TaRu3C (Pm-3m) | r2SCAN meta-GGA | cell volume V (5 atoms) 65.25 Å³ | volume per atom 13.05 Å³
DyCo3B2 (P6/mmm) | DFT (PBEsol) | cell volume 62.45 Å³ | number of atoms in the cell 6 | volume per atom 10.41 Å³
AuGeP (Cc) | optB86b-vdW | cell volume 240.1 Å³ | number of atoms in the cell 12
MgY3Ga2 (P4/mmm) | r2SCAN meta-GGA | conventional cell volume (6 atoms) 144.9 Å³
Y2Ga3Si (Pmm2) | r2SCAN meta-GGA | conventional cell volume (6 atoms) 121.0 Å³
BaV6O11 (P63/mmc) | BLYP | unit cell volume 405.4 Å³ | number of formula units Z 2
Pb2(BO3)Br (P321) | r2SCAN meta-GGA | unit cell volume 146.4 Å³ | number of formula units Z 1
Ca4AsBiO (I4mm) | vdW-DF | unit cell volume (14 atoms) 363.8 Å³ | volume per atom 25.99 Å³
ZnMn2Se4 (Fd-3m) | r²SCANh | unit-cell volume 1219 Å³ | number of formula units Z 8
EuTl3 (Pm-3m) | r2SCAN meta-GGA | volume of the conventional unit cell (4 atoms) 114.2 Å³
KAu2As (I-42d) | r2SCAN meta-GGA | unit cell volume (Z = 4) 512.3 Å³ | volume per atom 32.02 Å³
TaNbSe5 (Pm) | PET-OMAD-S (machine-learned potential) | cell volume V (7 atoms) 210.7 Å³
low quartz (SiO2) | SevenNet-l3i5 (machine-learned potential) | unit-cell volume (9 atoms) 120.7 Å³
Ba2Zn4Bi3P (C222) | HSE06 hybrid DFT | unit-cell volume 531.4 Å³ | number of formula units Z 2
KSrHgSb (F-43m) | r²SCAN+rVV10 | unit cell volume 517.9 Å³ | number of atoms in the cell 16
YAlGa2N4 (I-4) | PET-OMat-S+D3(BJ) (machine-learned potential) | unit-cell volume 202.1 Å³ | number of atoms in the cell 16
SnCd3Se4 (Fmmm) | r2SCAN meta-GGA | unit-cell volume 767.3 Å³ | number of atoms in the cell 32
alpha-Al | MEAM (force field) | cell volume V (4 atoms) 66.17 Å³
Au2Cu (I4/mmm) | DFT (PBEsol) | cell volume (Z = 2) 90.95 Å³ | volume per atom 15.16 Å³
ZnGaIO6 (P321) | r²SCAN+rVV10 | unit cell volume 287.6 Å³ | number of atoms in the cell 27 | volume per atom 10.65 Å³
In3O (P6_322) | r2SCAN meta-GGA | unit cell volume 167.9 Å³ | number of formula units Z 2 | volume per atom 20.98 Å³
L12 FePt3 (Pm-3m) | revTPSS | cell volume (Z = 1) 57.36 Å³ | volume per atom 14.34 Å³
PdSiGe2P2 (P1) | DFT (PBEsol) | unit-cell volume 214.4 Å³ | number of atoms in the cell 12
Na2FeO3 (Cmc21) | DFT (PBEsol) | volume of the conventional unit cell 335.5 Å³ | number of formula units Z 4